Ti₂PbBaO₆ in I4mm, No. 107
functional: r2SCANh
remark: without LO-TO splitting
highest phonon wavenumber at q = 0 (without LO–TO splitting): 826 cm⁻¹

Ni₂MgCuBa₂F₁₄ in P1̄, No. 2
functional: r2SCAN+U
saturation magnetic polarisation Js: 0.046 T
P(EF): 100 %